First-principles data

| Compound | Space group | Theory | Remark | Magnetic moment per formula unit [μB] |
|---|---|---|---|---|
| potassium molybdenum fluoride (KMoF4) | P21, no. 4 | DFT (r2SCAN) | - | 0.00 |
| cesium hafnium sulfide (CsHfS2) | R-3m, no. 166 | DFT (PBE) | - | 0.00 |
| iron tantalum sulfide (FeTaS4) | P-6m2, no. 187 | SCAN | another spin order may be lower | 2.38 |
| lithium dysprosium phosphide (Li3DyP2) | P-3m1, no. 164 | DFT (r2SCAN) | 4f moments left out | 0.00 |
| potassium americium oxide (K2Am3O6) | C2/m, no. 12 | DFT (r2SCAN) | - | 17.00 |
| WTe2 (tungsten(IV) telluride) | Pmn21, no. 31 | vdW-DF3-opt2 | - | 0.00 |
| NiCuAg2 | C2/m | DFT (PBEsol) | - | 0.20 |
| Mg3MoO4(SO4)2 | I41/amd, no. 141 | DFT (r2SCAN) | - | 0.00 |
| chromium niobium vanadium nitride (CrNbVN3) | P-62m, no. 189 | revPBE | another spin order may be lower | 1.13 |
| RaGeO3 | P63/mmc, no. 194 | DFT (r2SCAN) | - | 0.00 |
| intermetallic LiSc2Re3 | P63/mmc, no. 194 | DFT (r2SCAN) | - | 0.00 |
| calcium europium hydride (CaEu2H6) | P-6, no. 174 | DFT (r2SCAN) | - | 14.00 |
| lead mercury fluoride (PbHgF3) | I4/mmm, no. 139 | r2SCAN+rVV10 | - | 0.00 |
| Ta6C3N | R3, no. 146 | DFT (r2SCAN) | - | 0.00 |
| cesium zirconium telluride (Cs4ZrTe4) | C2/c, no. 15 | r2SCAN+rVV10 | - | 0.00 |
| cobalt molybdenum fluoride (CoMoF6) | R-3, no. 148 | DFT (r2SCAN) | not the ground state | 5.00 |
| AlCoNiCu | Pmmm | PBEsol+SOC | another spin order may be lower | 0.71 |
| GdBiI5Br | P-1, no. 2 | r2SCAN+rVV10 | the magnetic order is undecided | 7.00 |
| cesium lithium manganese oxide (Cs2LiMnO4) | Cmc21, no. 36 | DFT (r2SCAN) | - | 0.00 |
| barium manganese oxide (Ba4MnO5) | I4/m, no. 87 | DFT (r2SCAN) | - | 0.00 |
| K2CuFeF6 | I4/mmm | r2SCAN+U | the magnetic order is undecided | 0.00 |
| intermetallic PtPdFe3 | I4mm, no. 107 | DFT (r2SCAN) | another spin order may be lower | 9.28 |
| Ru7C | P-3m1 | DFT (r2SCAN) | - | 0.00 |
| V3Fe2 | P4/mmm | EV93 | - | 1.17 |